{"formula": "LaRhPdGe2", "sg": "No. 129", "xc": "r²SCAN, harmonic", "edge wavenumber ratio ν_high/ν_low for the first gap in the r2SCAN lattice vibration spectrum (1 in the absence of a gap)": 1, "zero-point energy (ZPE) calculated with r2SCAN [meV per atom]": 26.6, "r2SCAN vibrational entropy at 298 K [J/(mol K)]": 185.0}
{"formula": "Nb2TcOs", "sg": "No. 225", "xc": "r²SCAN, harmonic", "edge wavenumber ratio ν_high/ν_low for the first gap in the r2SCAN lattice vibration spectrum (1 in the absence of a gap)": 1.06, "zero-point energy (ZPE) calculated with r2SCAN [meV per atom]": 30.9, "r2SCAN vibrational entropy at 298 K [J/(mol K)]": 129.6}
{"formula": "CaMgPt", "sg": "Pnma", "xc": "r²SCAN, harmonic", "edge wavenumber ratio ν_high/ν_low for the first gap in the r2SCAN lattice vibration spectrum (1 in the absence of a gap)": 1.35, "zero-point energy (ZPE) calculated with r2SCAN [meV per atom]": 29.3, "r2SCAN vibrational entropy at 298 K [J/(mol K)]": 107.7}
{"formula": "V6CoNi", "sg": "Pm-3", "xc": "r²SCAN, harmonic", "edge wavenumber ratio ν_high/ν_low for the first gap in the r2SCAN lattice vibration spectrum (1 in the absence of a gap)": 1, "zero-point energy (ZPE) calculated with r2SCAN [meV per atom]": 41.6, "r2SCAN vibrational entropy at 298 K [J/(mol K)]": 202.4}
{"formula": "BaGdCl5", "sg": "C2/c", "xc": "harmonic phonons (r²SCAN, with PBEsol's Born charges)", "edge wavenumber ratio ν_high/ν_low for the first gap in the r2SCAN lattice vibration spectrum (1 in the absence of a gap)": 1, "zero-point energy (ZPE) calculated with r2SCAN [meV per atom]": 26.3, "r2SCAN vibrational entropy at 298 K [J/(mol K)]": 267.4, "C_v (r2SCAN, harmonic, T = 298 K) [J/(mol K)]": 166.6}
{"formula": "Mn5Si3-type Zr5Si3", "sg": "P63/mcm", "xc": "r²SCAN, harmonic", "edge wavenumber ratio ν_high/ν_low for the first gap in the r2SCAN lattice vibration spectrum (1 in the absence of a gap)": 1.09, "zero-point energy (ZPE) calculated with r2SCAN [meV per atom]": 39.8, "r2SCAN vibrational entropy at 298 K [J/(mol K)]": 220.0}
{"formula": "Y16PtSi11", "sg": "No. 81", "xc": "r²SCAN, harmonic", "edge wavenumber ratio ν_high/ν_low for the first gap in the r2SCAN lattice vibration spectrum (1 in the absence of a gap)": 1.27, "zero-point energy (ZPE) calculated with r2SCAN [meV per atom]": 32.1, "r2SCAN vibrational entropy at 298 K [J/(mol K)]": 930}
{"formula": "CaLa3Rh4O14", "sg": "No. 166", "xc": "r²SCAN, harmonic", "edge wavenumber ratio ν_high/ν_low for the first gap in the r2SCAN lattice vibration spectrum (1 in the absence of a gap)": 1.01, "zero-point energy (ZPE) calculated with r2SCAN [meV per atom]": 61.2, "r2SCAN vibrational entropy at 298 K [J/(mol K)]": 451}
{"formula": "MnAuHg", "sg": "No. 107", "xc": "r²SCAN, harmonic", "edge wavenumber ratio ν_high/ν_low for the first gap in the r2SCAN lattice vibration spectrum (1 in the absence of a gap)": 1.14, "zero-point energy (ZPE) calculated with r2SCAN [meV per atom]": 18.2, "r2SCAN vibrational entropy at 298 K [J/(mol K)]": 142.2}
{"formula": "TiCo4Be3", "sg": "P4/mmm", "case": "element: Co", "xc": "r²SCAN, harmonic", "edge wavenumber ratio ν_high/ν_low for the first gap in the r2SCAN lattice vibration spectrum (1 in the absence of a gap)": 1.14, "zero-point energy (ZPE) calculated with r2SCAN [meV per atom]": 60.9, "r2SCAN vibrational entropy at 298 K [J/(mol K)]": 150.4, "cobalt phonon band centre ω_av (r2SCAN) [1/cm]": 229, "⟨F⟩_Co (r²SCAN) [N/m]": 202, "one-dimensional root-mean-square displacement of cobalt at 0 K from r2SCAN [angstrom]": 0.0374}
{"formula": "Ag2CuSbTe4", "sg": "No. 121", "case": "element: Te", "xc": "r²SCAN+rVV10, harmonic", "edge wavenumber ratio ν_high/ν_low for the first gap in the r2SCAN lattice vibration spectrum (1 in the absence of a gap)": 1, "zero-point energy (ZPE) calculated with r2SCAN [meV per atom]": 19.1, "r2SCAN vibrational entropy at 298 K [J/(mol K)]": 380.0, "tellurium phonon band centre ω_av (r2SCAN) [1/cm]": 102, "⟨F⟩_Te (r²SCAN) [N/m]": 97, "one-dimensional root-mean-square displacement of tellurium at 0 K from r2SCAN [angstrom]": 0.0448}
{"formula": "Zr2AlN", "sg": "P63/mmc", "case": "element: Al", "xc": "r²SCAN, harmonic", "edge wavenumber ratio ν_high/ν_low for the first gap in the r2SCAN lattice vibration spectrum (1 in the absence of a gap)": 1.26, "zero-point energy (ZPE) calculated with r2SCAN [meV per atom]": 50.7, "r2SCAN vibrational entropy at 298 K [J/(mol K)]": 94.0, "aluminum phonon band centre ω_av (r2SCAN) [1/cm]": 214, "⟨F⟩_Al (r²SCAN) [N/m]": 85, "one-dimensional root-mean-square displacement of aluminum at 0 K from r2SCAN [angstrom]": 0.0586}
{"formula": "In2TeSe4", "sg": "No. 87", "xc": "r²SCAN, harmonic", "edge wavenumber ratio ν_high/ν_low for the first gap in the r2SCAN lattice vibration spectrum (1 in the absence of a gap)": 1, "zero-point energy (ZPE) calculated with r2SCAN [meV per atom]": 23.1, "r2SCAN vibrational entropy at 298 K [J/(mol K)]": 296.1}
{"formula": "ScRuNOF6", "sg": "No. 41", "xc": "r²SCAN+rVV10, harmonic", "edge wavenumber ratio ν_high/ν_low for the first gap in the r2SCAN lattice vibration spectrum (1 in the absence of a gap)": 1.05, "zero-point energy (ZPE) calculated with r2SCAN [meV per atom]": 68.9, "r2SCAN vibrational entropy at 298 K [J/(mol K)]": 223}
{"formula": "PrNiSbO6", "sg": "P312", "case": "element: Ni", "xc": "r²SCAN, harmonic", "edge wavenumber ratio ν_high/ν_low for the first gap in the r2SCAN lattice vibration spectrum (1 in the absence of a gap)": 1.04, "zero-point energy (ZPE) calculated with r2SCAN [meV per atom]": 72.5, "r2SCAN vibrational entropy at 298 K [J/(mol K)]": 162.9, "nickel phonon band centre ω_av (r2SCAN) [1/cm]": 369, "⟨F⟩_Ni (r²SCAN) [N/m]": 571, "one-dimensional root-mean-square displacement of nickel at 0 K from r2SCAN [angstrom]": 0.0335}
{"formula": "LaHSiO3", "sg": "P-62c", "xc": "r²SCAN, harmonic", "edge wavenumber ratio ν_high/ν_low for the first gap in the r2SCAN lattice vibration spectrum (1 in the absence of a gap)": 1.05, "zero-point energy (ZPE) calculated with r2SCAN [meV per atom]": 96.5, "r2SCAN vibrational entropy at 298 K [J/(mol K)]": 99.6}
{"formula": "Cs2Tl8Al10HfGe9O40", "sg": "No. 81", "xc": "r²SCAN, harmonic", "edge wavenumber ratio ν_high/ν_low for the first gap in the r2SCAN lattice vibration spectrum (1 in the absence of a gap)": 1.02, "zero-point energy (ZPE) calculated with r2SCAN [meV per atom]": 71.0, "r2SCAN vibrational entropy at 298 K [J/(mol K)]": 1750}
{"formula": "yttrium dodecaboride (YB12)", "sg": "No. 225", "xc": "r²SCAN+rVV10, harmonic", "edge wavenumber ratio ν_high/ν_low for the first gap in the r2SCAN lattice vibration spectrum (1 in the absence of a gap)": 1.03, "zero-point energy (ZPE) calculated with r2SCAN [meV per atom]": 117.3, "r2SCAN vibrational entropy at 298 K [J/(mol K)]": 108}
{"formula": "SmNi2Si2", "sg": "No. 139", "xc": "r²SCAN, harmonic", "edge wavenumber ratio ν_high/ν_low for the first gap in the r2SCAN lattice vibration spectrum (1 in the absence of a gap)": 1.46, "zero-point energy (ZPE) calculated with r2SCAN [meV per atom]": 40.5, "r2SCAN vibrational entropy at 298 K [J/(mol K)]": 140.5}
{"formula": "AgCu2PS4", "sg": "No. 121", "xc": "r²SCAN, harmonic", "edge wavenumber ratio ν_high/ν_low for the first gap in the r2SCAN lattice vibration spectrum (1 in the absence of a gap)": 1.25, "zero-point energy (ZPE) calculated with r2SCAN [meV per atom]": 40.3, "r2SCAN vibrational entropy at 298 K [J/(mol K)]": 253.6}
{"formula": "LiPd", "sg": "No. 187", "xc": "r²SCAN, harmonic", "edge wavenumber ratio ν_high/ν_low for the first gap in the r2SCAN lattice vibration spectrum (1 in the absence of a gap)": 1, "zero-point energy (ZPE) calculated with r2SCAN [meV per atom]": 43.0, "r2SCAN vibrational entropy at 298 K [J/(mol K)]": 56.0}
{"formula": "Nb4N5", "sg": "I4/m", "xc": "r²SCAN, harmonic", "edge wavenumber ratio ν_high/ν_low for the first gap in the r2SCAN lattice vibration spectrum (1 in the absence of a gap)": 1.19, "zero-point energy (ZPE) calculated with r2SCAN [meV per atom]": 69.9, "r2SCAN vibrational entropy at 298 K [J/(mol K)]": 160.2}
{"formula": "Sr3Au8", "sg": "No. 71", "xc": "r²SCAN, harmonic", "edge wavenumber ratio ν_high/ν_low for the first gap in the r2SCAN lattice vibration spectrum (1 in the absence of a gap)": 1, "zero-point energy (ZPE) calculated with r2SCAN [meV per atom]": 15.1, "r2SCAN vibrational entropy at 298 K [J/(mol K)]": 572}
{"formula": "HgZnGe2As4", "sg": "No. 82", "case": "element: Hg", "xc": "r²SCAN+rVV10, harmonic", "edge wavenumber ratio ν_high/ν_low for the first gap in the r2SCAN lattice vibration spectrum (1 in the absence of a gap)": 1.05, "zero-point energy (ZPE) calculated with r2SCAN [meV per atom]": 30.3, "r2SCAN vibrational entropy at 298 K [J/(mol K)]": 290.4, "mercury phonon band centre ω_av (r2SCAN) [1/cm]": 69, "⟨F⟩_Hg (r²SCAN) [N/m]": 90, "one-dimensional root-mean-square displacement of mercury at 0 K from r2SCAN [angstrom]": 0.0419}
{"formula": "Hf2Ni9Ge", "sg": "P4/mmm", "xc": "r²SCAN, harmonic", "edge wavenumber ratio ν_high/ν_low for the first gap in the r2SCAN lattice vibration spectrum (1 in the absence of a gap)": 1, "zero-point energy (ZPE) calculated with r2SCAN [meV per atom]": 33.8, "r2SCAN vibrational entropy at 298 K [J/(mol K)]": 364}
{"formula": "CaZrGe2O7", "sg": "No. 5", "case": "element: Ca", "xc": "r²SCAN, harmonic", "edge wavenumber ratio ν_high/ν_low for the first gap in the r2SCAN lattice vibration spectrum (1 in the absence of a gap)": 1.24, "zero-point energy (ZPE) calculated with r2SCAN [meV per atom]": 71.6, "r2SCAN vibrational entropy at 298 K [J/(mol K)]": 214, "calcium phonon band centre ω_av (r2SCAN) [1/cm]": 206, "⟨F⟩_Ca (r²SCAN) [N/m]": 133}
{"formula": "FeCoB2", "sg": "No. 26", "xc": "r²SCAN, harmonic", "edge wavenumber ratio ν_high/ν_low for the first gap in the r2SCAN lattice vibration spectrum (1 in the absence of a gap)": 1.37, "zero-point energy (ZPE) calculated with r2SCAN [meV per atom]": 76.6, "r2SCAN vibrational entropy at 298 K [J/(mol K)]": 60.8, "volumetric lattice heat capacity C_V/V at 298 K from r2SCAN harmonic phonons [MJ/(m³·K)]": 3.8}
{"formula": "Y3Zr2N4", "sg": "No. 12", "xc": "r²SCAN, harmonic", "edge wavenumber ratio ν_high/ν_low for the first gap in the r2SCAN lattice vibration spectrum (1 in the absence of a gap)": 1.23, "zero-point energy (ZPE) calculated with r2SCAN [meV per atom]": 54.5, "r2SCAN vibrational entropy at 298 K [J/(mol K)]": 193.5}
{"formula": "Ca3MoO6", "sg": "No. 148", "xc": "r²SCAN, harmonic", "edge wavenumber ratio ν_high/ν_low for the first gap in the r2SCAN lattice vibration spectrum (1 in the absence of a gap)": 1.04, "zero-point energy (ZPE) calculated with r2SCAN [meV per atom]": 64.2, "r2SCAN vibrational entropy at 298 K [J/(mol K)]": 188}
{"formula": "Zr2RhAu3", "sg": "P4mm", "xc": "r²SCAN, harmonic", "edge wavenumber ratio ν_high/ν_low for the first gap in the r2SCAN lattice vibration spectrum (1 in the absence of a gap)": 1, "zero-point energy (ZPE) calculated with r2SCAN [meV per atom]": 22.0, "r2SCAN vibrational entropy at 298 K [J/(mol K)]": 250.2}
{"formula": "InB3O6", "sg": "C2", "xc": "r²SCAN, harmonic", "edge wavenumber ratio ν_high/ν_low for the first gap in the r2SCAN lattice vibration spectrum (1 in the absence of a gap)": 1.07, "zero-point energy (ZPE) calculated with r2SCAN [meV per atom]": 115.8, "r2SCAN vibrational entropy at 298 K [J/(mol K)]": 138}
{"formula": "YTa2N4", "sg": "No. 63", "xc": "r²SCAN, harmonic", "edge wavenumber ratio ν_high/ν_low for the first gap in the r2SCAN lattice vibration spectrum (1 in the absence of a gap)": 1.05, "zero-point energy (ZPE) calculated with r2SCAN [meV per atom]": 67.5, "r2SCAN vibrational entropy at 298 K [J/(mol K)]": 140.0}